Calculated properties

r2SCAN+D3(BJ) gives magnesium germanium nitride [R3m] a mean electron mass of 0.16 m_e.
r2SCAN+rVV10 gives MgIn2S4 [Imma] a mean electron mass of 0.17 m_e.
r2SCAN+rVV10 predicts that Sr2GeS4 [P21/m] has a mean electron mass of 0.99 m_e.
TPSS predicts that magnesite (magnesium carbonate) has a mean electron mass of 1.18 m_e.
optB88-vdW gives ScInN2 [P-4m2] (-0.5% biaxial strain in the (001) plane) a mean electron mass of 0.27 m_e.
r²SCAN predicts that LiNaO2Zn [P3m1] has a mean electron mass of 0.33 m_e.
Experiment gives CaO (phase not stated) at ambient pressure an electron mass of 0.5 m_e (700 K, Hall mobility). DFT-LDA predicts that calcium oxide (at 4 gigapascals) has a mean electron mass of 0.52 m_e.
GGA-PBE predicts that rock salt strontium sulfide [Fm-3m] ([001], [110] shear strain component = +3%) (remark: doubtful) has a mean electron mass of 0.40 m_e.
r²SCAN gives chalcopyrite copper aluminum diselenide [I-42d] a mean electron mass of 0.16 m_e.
PBE+D3(BJ) gives rock salt barium telluride [Fm-3m] (biaxial ε_∥ = -1%, (110) plane) (remark: doubtful) a mean electron mass of 0.28 m_e.
DFT-LDA gives BeSO4 [I-4] (+2.4% biaxial strain in the (001) plane, other dimensions held) a mean electron mass of 0.62 m_e.
GGA-PBEsol predicts that 3R-silver indium oxide (remark: doubtful: the gap is so narrow that the bands may be inverted) has a mean electron mass of 0.31 m_e.
r2SCAN+rVV10 gives Mn2P2Sr [P-3m1] a mean electron mass of 0.88 m_e.
r²SCAN gives CuSbTe2 [P63mc] a mean electron mass of 0.14 m_e.
When InP (F-43m) at ambient pressure is measured, the electron mass is 0.077 m_e (conductivity). DFT-LDA gives zinc-blende InP [F-43m] (at 1.5 GPa) a mean electron mass of 0.05 m_e.
PW91 predicts that S2SeTeZn4 [Cm] has a mean electron mass of 0.13 m_e.
Measurements on unstrained ZnSe (F-43m) find an electron mass of 0.1451 m_e (polaron mass, cyclotron resonance). GGA-PBEsol gives zinc selenide (+2% axial strain along [001] at fixed cross-section) a mean electron mass of 0.09 m_e.
r2SCAN+rVV10 predicts that BiCl4NbO2 [Pm] has a mean electron mass of 0.84 m_e.
As measured, GaP0.25As0.75 (alloy, F-43m) has an electron mass of 0.15 m_e (5.7e+18 carriers per cm³, 300 K, n-type, reflectivity and Faraday rotation). r2SCAN+rVV10 predicts that As3Ga4P [Amm2] (biaxial ε_∥ = +3%, (001) plane) has a mean electron mass of 0.06 m_e.
PBE+D3 gives B2PSb [R3m] a mean electron mass of 0.31 m_e.
r2SCAN+rVV10 gives Ge4As3P5 [Cm] a mean electron mass of 0.44 m_e.
WC gives N2SZr2 [P-3m1] (biaxial ε_∥ = +2%, (0001) plane) a mean electron mass of 0.45 m_e.
DFT-LDA predicts that CaMg2Sb2 [P-3m1] (at 2 GPa) has a mean electron mass of 0.29 m_e.
When GaP (F-43m) is measured, the electron mass is 0.25 m_e (n-type, cyclotron mass, B along [100], pulsed-field cyclotron resonance). GGA-PBE predicts that gallium phosphide (biaxial ε_∥ = +0.8%, (001) plane) has a mean electron mass of 0.10 m_e.